Q: What does r²SCAN give for Ba$_3$CaTi$_2$O$_8$ (No. 164)?
A: The shear modulus G is 31.5 GPa, the Young's modulus (Y) is 83.3 GPa, the Poisson's ratio σ is 0.32, the crystallographic density D$_x$ is 4.80 g/cm3, the bulk modulus B is 77.1 GPa and the universal elastic anisotropy index is 1.4.

In the lab, TlLa5S8 (Th3P4 type, I-43d) shows a density of 5.63 g/cm³ (X-ray density).
Task: estimate the r²SCAN result for TlLa$_5$S$_8$ (No. 82).
Answer: shear modulus G 31.4 GPa, Young's modulus (Y) 81.4 GPa, Poisson's ratio σ 0.30, crystallographic density D$_x$ 5.56 g/cm3, bulk modulus B 66.6 GPa and universal elastic anisotropy index 0.67

Q: What does r²SCAN give for Ag$_4$Au$_4$Sb (No. 139)?
A: The shear modulus G is 20.0 GPa, the Young's modulus (Y) is 56.6 GPa, the Poisson's ratio σ is 0.42, the crystallographic density D$_x$ is 13.6 g/cm3, the bulk modulus B is 113 GPa and the universal elastic anisotropy index is 1.7.

Q: What does r²SCAN give for AgAuF$_6$ (No. 149)?
A: The shear modulus G is 12.3 GPa, the Young's modulus (Y) is 33.3 GPa, the Poisson's ratio σ is 0.35, the crystallographic density D$_x$ is 5.92 g/cm3, the bulk modulus B is 34.7 GPa and the universal elastic anisotropy index is 3.6.